DFT results

Crystal; Space group; System; Functional; Remark; Formation energy with the Fermi level at midgap [eV]
Sr3P4; Fdd2; sulfur-for-phosphorus substitution (S_P), Wyckoff position 16b at (0.09, 0.17, 0.99), most favourable chemical potential limit for the defect; r²SCAN+rVV10 with HSE06 band edges; -; 1.19
Sr2GaAlSe5; Cmc21; antisite aluminum on the gallium sublattice (Al_Ga), in the growth regime where the defect forms most readily; r²SCAN+rVV10 with HSE06 band edges; -; 0.02
GaPSeS3; P1; gallium vacancy defect (Vac_Ga), in the growth regime where the defect forms most readily; r²SCAN with HSE06 band edges; further charges may be stable; 1.59
lithiowodginite (LiTa3O8); -; titanium-for-tantalum substitution (Ti_Ta), 8f site at (0.24, 0.09, 0.75), most favorable growth conditions for the defect; r²SCAN with HSE06 band edges; -; 0.45
Ba3P2Se8; P21/c; arsenic-for-selenium substitution (As_Se), 4e (0.12, 0.55, 0.15), under optimal growth conditions for forming this defect; r²SCAN+rVV10 with HSE06 band edges; -; 2.35
Mg2GeSe4; Pnma; antisite germanium on the selenium sublattice (Ge_Se), Wyckoff position 8d at (0.17, 0.52, 0.25), chemical potential limit that minimizes the defect formation energy; r²SCAN with HSE06 band edges; -; 2.74
Be2SnGeAs4; I-4; Al on Sn's site, in the growth that favours it most; r²SCAN with HSE06 band edges; -; -0.21
Sr6Al7O16F; I-42d; F vacancy, in the growth that favours it most; r²SCAN with HSE06 band edges; further charges may be stable; -2.30
BeCN2; I-42d; iron-for-beryllium substitution (Fe_Be), host decomposition products as atomic reservoirs; r²SCAN with HSE06 band edges; -; 1.02
Mg3Si6P8; P4332; germanium-for-phosphorus substitution (Ge_P), Wyckoff 8c, x = 0.35, y = 0.35, z = 0.35, in the chemical potential limit that most favors the defect; r²SCAN with HSE06 band edges; -; 0.91
rutile titania; -; rhodium-for-titanium substitution (Rh_Ti), in the growth regime where the defect forms most readily; r²SCAN with HSE06 band edges; further charges may be stable; 0.22
FeOCl-type titanium nitride iodide; -; hydrogen interstitial defect (H_i), host decomposition products as atomic reservoirs; r²SCAN+rVV10 with HSE06 band edges; -; 0.45
La3CuO2S3; Pnma; antisite lanthanum on the copper sublattice (La_Cu), in the growth regime where the defect forms most readily; r²SCAN with HSE06 band edges; further charges may be stable; 3.73
La2(SeO3)3; Pnma; Y on La's site, in the growth that favours it most; r²SCAN with HSE06 band edges; further charges may be stable; 0.48
LiTbSe2; R-3m; fluorine-for-selenium substitution (F_Se), in the growth regime where the defect forms most readily; r²SCAN with HSE06 band edges; further charges may be stable; -0.05
Rb2Li2SiO4; P-1; barium-for-rubidium substitution (Ba_Rb), 2i site at (0.29, 0.73, 0.02), under the growth conditions most favorable for the defect; r²SCAN with HSE06 band edges; further charges may be stable; -0.48
monazite-type bismuth(III) phosphate; -; chlorine-for-oxygen substitution (Cl_O), 4e (0.18, 0.51, 0.24), under optimal growth conditions for forming this defect; r²SCAN with HSE06 band edges; further charges may be stable; 1.28
GaNbO4; C2/m; Mg on Ga's site, in the growth that favours it most; r²SCAN with HSE06 band edges; -; 0.73
Hf2N2Se; P63/mmc; antisite selenium on the nitrogen sublattice (Se_N), in the growth regime where the defect forms most readily; r²SCAN with HSE06 band edges; -; 2.68
Au3ScO6; P-1; nitrogen-for-oxygen substitution (N_O), Wyckoff position 2i (0.32, 0.65, 0.67), chemical potentials set by the decomposition products; r²SCAN with HSE06 band edges; -; 3.87
monoclinic hafnia; -; palladium interstitial defect (Pd_i), in the growth regime where the defect forms most readily; r²SCAN with HSE06 band edges; -; 4.07
RbNa2BO3; Pmmn; oxygen self-interstitial (O_i), in the growth regime where the defect forms most readily; r²SCAN with HSE06 band edges; further charges may be stable; 2.20
CsGaSe3; P21/c; gallium vacancy defect (Vac_Ga), in the growth regime where the defect forms most readily; r²SCAN+rVV10 with HSE06 band edges; further charges may be stable; 0.76
CsHoCdTe3; Cmcm; antisite cadmium on the cesium sublattice (Cd_Cs), in the growth regime where the defect forms most readily; r²SCAN+rVV10 with HSE06 band edges; -; 1.26